- LaTlSTe (space group R3m): MS0 volume of the unit cell (hexagonal axes) 405.0 Å³, number of atoms in the cell 12, volume per atom 33.75 Å³
- Sn3GeC4 (space group Pm): PBE volume of the unit cell 127.2 Å³, number of formula units Z 1
- orthorhombic Mg3CdPo4 (space group No. 31): r²SCAN+rVV10 volume of the unit cell 587.7 Å³, number of formula units Z 2
- cubic Mn2Fe3Co8Si3 (space group No. 221): r2SCAN volume of the unit cell (Z = 1) 177.4 Å³, volume per atom 11.09 Å³